Computed values

At the DFT (r2SCAN) level, tetragonal AgAl4Pd3Y2 (P-4m2) shows an interband ε2 (0.5 eV) of 108, an interband ε2 (0.75 eV) of 42, an interband ε2 (1 eV) of 28, an interband ε2 (1.25 eV) of 19, an interband ε2 (1.5 eV) of 14 and an interband ε2 (2 eV) of 7.5.